DFT results

crystal; method; interfacial work of separation [J/m2]; smallest cross-interface atomic separation [Å]; dipole-induced potential shift at the interface [eV]
P21/m ZrSe3(001) on Pm-3m SrTiO3(110); r²SCAN+rVV10; 0.378; 3.33; -0.231